Calculated properties

SrCaCo(PO4)2 (P-1) was studied in r2SCAN+U, where its total spin moment equals 0.00 μB per formula unit.
BeAg2GeSe4 (I-4) was studied in r2SCAN+rVV10, where its total magnetic moment per formula unit equals 0.00 μB.
YbCsBr3 (Pm-3m) was studied in r2SCAN+rVV10, where its magnetic moment equals 0.00 μB per formula unit.
monoclinic Ga2S3 (Cc) was studied in r²SCAN, where its total magnetic moment per formula unit equals 0.00 μB.